Simulation summary

[r²SCAN+rVV10] GaInAl₂O₆ in P3̄m1, trigonal: unit cell volume = 101.2 Å³, number of formula units Z = 1
[PET-OMat-S (machine-learned potential)] VNbO₄ in Cmmm, orthorhombic: unit cell volume = 139.5 Å³, number of formula units Z = 2, volume per atom = 11.62 Å³
[PET-OMAD-S (machine-learned potential)] PdPt7Zn3 in Cm: unit cell volume = 319.2 Å³, number of atoms in the cell = 22
[r²SCAN-L] CrB-type ZrPd: unit cell volume = 153.9 Å³, number of atoms in the cell = 8, volume per atom = 19.24 Å³